r2SCAN+rVV10 run on tetragonal yttrium indium oxide (Y₇In₃O₂) (I4/mmm) finished: volume of the conventional unit cell (Z = 2) = 562.8 Å³
DFT (r2SCAN) run on MgPtSi (F-43m) finished: volume of the conventional unit cell = 208.4 Å³, number of formula units Z = 4
DFT (r2SCAN) run on tetragonal chromium manganese hydride (Cr₂Mn₃H₅) (P4/m) finished: volume of the conventional unit cell = 141.4 Å³, number of atoms in the cell = 20
DFT (PBEsol) run on L12 Fe₃Ge finished: volume of the conventional unit cell = 46.55 Å³, number of formula units Z = 1
GFN1-xTB (tight binding) run on 3R graphite (C) finished: volume of the conventional unit cell (hexagonal axes) = 51.26 Å³, number of atoms in the cell = 6
DFT (PBEsol) run on tetragonal Cr-Ru-Fe compound CrRuFe₂ (P4/mmm) (remark: doubtful) finished: volume of the conventional unit cell = 45.51 Å³, number of formula units Z = 1, volume per atom = 11.38 Å³
DFT (PBEsol) run on TaMo2 (I4/mmm) finished: volume of the conventional unit cell (6 atoms) = 96.05 Å³
optB86b-vdW run on orthorhombic thulium zinc sulfide (Tm₂ZnS₄) (Pnma) finished: volume of the conventional unit cell (Z = 4) = 641.8 Å³
hybrid DFT (HSE06) run on RbLiHgF6 (P312) finished: volume of the conventional unit cell (9 atoms) = 159.3 Å³
DFT (r2SCAN) run on LiNbF6 (P42/m) finished: volume of the conventional unit cell (Z = 2) = 253.4 Å³
DFT (PBEsol) run on hexagonal tantalum phosphide (TaP) (P-6m2) finished: volume of the conventional unit cell (2 atoms) = 30.99 Å³
DFT (r2SCAN) run on tetragonal La-Hf-Ir-Zn compound LaHfIr₂Zn (I-4m2) finished: volume of the conventional unit cell (10 atoms) = 203.3 Å³
MACE-MPA-0 (machine-learned potential) run on tetragonal ordered Zr₀.₅Hf₀.₅O₂ (P-4m2) finished: volume of the conventional unit cell (6 atoms) = 69.21 Å³
DFT (PBEsol) run on trigonal Ba₃P₂O₂Se₆ (P-3m1) finished: volume of the conventional unit cell (Z = 1) = 347.6 Å³
DFT (r2SCAN) run on monoclinic Al-Cu compound Al₂Cu (P2₁/m) finished: volume of the conventional unit cell (Z = 2) = 85.11 Å³
r2SCAN+rVV10 run on orthorhombic lead actinium scandium sulfide (PbAc₂Sc₂S₇) (Cmc2₁) finished: volume of the conventional unit cell = 1219 Å³, number of formula units Z = 4, volume per atom = 25.40 Å³
DFT (PBEsol) run on trigonal Fe-Sn compound Fe₅Sn (P-3m1) finished: volume of the conventional unit cell = 74.50 Å³, number of formula units Z = 1
DFT (r2SCAN) run on tetragonal Ni-Ir-Au compound NiIrAu (P4/nmm) finished: volume of the conventional unit cell (Z = 2) = 84.90 Å³
PBE0 run on Ni2Si (Pnma) finished: volume of the conventional unit cell = 128.3 Å³, number of atoms in the cell = 12, volume per atom = 10.69 Å³
r2SCAN+U run on triclinic yttrium copper vanadium oxide (Y₂₄Cu₇VO₄₈) (P1) finished: volume of the conventional unit cell = 1034 Å³, number of atoms in the cell = 80
DFT (r2SCAN) run on hexagonal tantalum lead sulfide (TaPbS₂) (P6₃/mmc) finished: volume of the conventional unit cell = 175.6 Å³, number of formula units Z = 2
DFT (r2SCAN) run on orthorhombic iron aluminum germanide (FeAlGe₂) (Cmce) finished: volume of the conventional unit cell (32 atoms) = 492.8 Å³
DFT (r2SCAN) run on tetragonal hafnium tin sulfide (HfSnS₄) (I-4) finished: volume of the conventional unit cell (Z = 2) = 353.2 Å³
r2SCAN+rVV10 run on trigonal Zr₃Te₂S₄ (P3m1) finished: volume of the conventional unit cell = 229.5 Å³, number of atoms in the cell = 9, volume per atom = 25.50 Å³
DFT (PBEsol) run on rhombohedral magnesium tin arsenide (MgSn₂As₂) (R-3m) finished: volume of the conventional unit cell (hexagonal axes) = 354.6 Å³, number of formula units Z = 3
DFT (PBE) run on hexagonal Ti₅B₆H₆ (P-6m2) finished: volume of the conventional unit cell (17 atoms) = 123.2 Å³, volume per atom = 7.250 Å³
DFT (r2SCAN) run on orthorhombic Zr₃GeP (Cmcm) finished: volume of the conventional unit cell (Z = 4) = 401.8 Å³, volume per atom = 20.09 Å³
DFT (r2SCAN) run on MgVHO2 (P4/mmm) finished: volume of the conventional unit cell = 48.65 Å³, number of atoms in the cell = 5
MACE-MPA-0 (machine-learned potential) run on trigonal molybdenum tantalum tungsten nitride (Mo₂TaW₂N₅) (P3m1) finished: volume of the conventional unit cell = 101.3 Å³, number of atoms in the cell = 10
DFT (LDA) run on rhombohedral lithium bismuth oxide (LiBiO₃) (R-3) finished: volume of the conventional unit cell (hexagonal axes, 30 atoms) = 361.8 Å³, volume per atom = 12.06 Å³
DFT (PBE) run on monoclinic cesium copper fluoride (Cs₆Cu₂F₉) (Cm) finished: volume of the conventional unit cell = 884.3 Å³, number of atoms in the cell = 34
DFT (LDA) run on 2H-WSe₂ finished: volume of the conventional unit cell = 116.7 Å³, number of atoms in the cell = 6